First-principles data

r²SCAN gives monoclinic fergusonite-type HoNbO4 a hole Fröhlich coupling constant of 3.82, an E_bind of the hole polaron of 273 meV and a mean longitudinal optical phonon energy of 67 meV.

r2SCAN+rVV10 and r2SCAN gives Ga2Se3 in C2/m, No. 12 a hole Fröhlich coupling constant of 1.13, an E_bind of the hole polaron of 32 meV, a polaron-renormalised hole mass of 0.94 m₀ and a mean longitudinal optical phonon energy of 28 meV.

r2SCAN+rVV10 and r2SCAN gives C14H18O12S2Zn in P-1, No. 2 a hole Fröhlich coupling constant of 4.36, an E_bind of the hole polaron of 277 meV and a mean longitudinal optical phonon energy of 59 meV.

r²SCAN gives Pd(SeO3)2 in P2_1/c, No. 14 a hole Fröhlich coupling constant of 1.84, an E_bind of the hole polaron of 132 meV, a polaron-renormalised hole mass of 4.3 m₀ and a mean longitudinal optical phonon energy of 70 meV.

r²SCAN gives SrAu2(SO4)4 in Fddd, No. 70 a hole Fröhlich coupling constant of 6.83 and a mean longitudinal optical phonon energy of 49 meV.

r²SCAN predicts that TiSnO4 in I-4m2, No. 119 has a hole Fröhlich coupling constant of 5.43, an E_bind of the hole polaron of 422 meV and a mean longitudinal optical phonon energy of 72 meV.

r²SCAN predicts that LaPO4 in P2_1/c, No. 14 has a hole Fröhlich coupling constant of 6.01 and a mean longitudinal optical phonon energy of 56 meV.

r2SCAN+rVV10 and r2SCAN predicts that SrCa5Se6 in C2/m has a hole Fröhlich coupling constant of 1.73, an E_bind of the hole polaron of 56 meV, a polaron-renormalised hole mass of 1.0 m₀ and a mean longitudinal optical phonon energy of 32 meV.

r2SCAN+rVV10 and r2SCAN predicts that C5H12CuIN2S in P-1 has a hole Fröhlich coupling constant of 4.63, an E_bind of the hole polaron of 85 meV and a mean longitudinal optical phonon energy of 17 meV.

r²SCAN predicts that Rb2UO2Cl4·2H2O in P-1, No. 2 has a hole Fröhlich coupling constant of 9.46 and a mean longitudinal optical phonon energy of 27 meV.